| Compound | Symmetry | Theory | Remark | Result |
|---|---|---|---|---|
| La3FeAl2O9 | #123 | PBEsol | another spin order may be lower | magnetic moment per formula unit 2.32 μB |
| Mn5Ga | #65 | r2SCAN | - | net magnetic moment 0.00 μB/formula unit |
| Ca2HfNb4O9 | #123 | r2SCAN | - | net moment 0.00 μB/formula unit |
| AlCo3 | #221 | HSE06 | - | magnetic moment per formula unit 4.51 μB |
| Zn2PI | #122 | HSEsol | - | total magnetic moment 0.00 μB/formula unit |
| Ba2PtO4 | #139 | r2SCAN | - | total magnetic moment 0.18 μB per formula unit |
| KSmPdO3 | C2/m | PBEsol+U+D3(BJ)-ATM | other calculations of this phase find no net moment | total magnetization 5.00 μB per formula unit |
| MnZrO3 | #148 | r2SCAN+U | - | net magnetic moment 0.00 μB per formula unit |
| KScGeS4 | #4 | r2SCAN+rVV10 | - | magnetic moment per formula unit 0.00 μB |
| Ti16Ge5N12 | #187 | r2SCAN | - | net moment 0.00 μB/formula unit |
| Ni3IrO6 | R3 | r2SCAN+U | - | total magnetization 3.0 μB per formula unit |
| Cs2SnO2 | #14 | r2SCAN+rVV10 | - | total magnetization 0.00 μB per formula unit |
| KBiS | #166 | optB86b-vdW | - | total magnetic moment 0.00 μB/formula unit |
| K3LiPtO4 | #15 | HSE06 | the magnetic order is undecided | net moment 0.00 μB/formula unit |
| CaCo2As2 | #139 | r2SCAN | - | total magnetic moment 1.66 μB per formula unit |
| Y5Pt3 | #193 | r2SCAN | - | total magnetic moment per formula unit 0.00 μB |
| K2PaBr6 | #14 | r2SCAN+rVV10 | - | net magnetic moment 1.00 μB/formula unit |
| AlTaO4 | #86 | r2SCAN | - | magnetic moment per formula unit 0.00 μB |
| CuO | #142 | r2SCAN+U | - | total magnetization 0.00 μB per formula unit |
| Li2CrTiS4 | P2/m | r2SCAN | - | magnetic moment per formula unit 2.0 μB |
| Pt5NiZn4 | #123 | PBEsol+SOC | another spin order may be lower | total magnetization 0.75 μB per formula unit |
| Ba4PtO6 | R-3c | r2SCAN0 | - | total magnetic moment per formula unit 0.00 μB |
| CoPtPd2 | #119 | WC | another spin order may be lower | total magnetic moment per formula unit 2.91 μB |
| Ge2Sb2TeSe2S2 | #164 | optB86b-vdW | - | total magnetic moment per formula unit 0.00 μB |
| Pb2HfO4 | #135 | r2SCANh | - | total magnetic moment 0.00 μB per formula unit |
| CrFe2Al | #225 | PBE | - | magnetic moment per formula unit 0.00 μB |
| Gd4Al4O11 | #6 | r2SCAN | - | magnetic moment 0.00 μB per formula unit |
| Ni3CuAl4 | Im-3m | PBE | - | total spin moment 0.00 μB per formula unit |
| YFe2Zn | #160 | r2SCAN | another spin order may be lower | magnetic moment 4.03 μB/formula unit |
| CaNdNi4P4 | #123 | r2SCAN | 4f moments left out | total magnetization 0.00 μB per formula unit |
| Hf4Ni15Al | #123 | r2SCAN | - | total magnetic moment 0.25 μB/formula unit |
| Fe3Co2PtNi6 | Pm | WC | another spin order may be lower | total spin moment per formula unit 14.88 μB |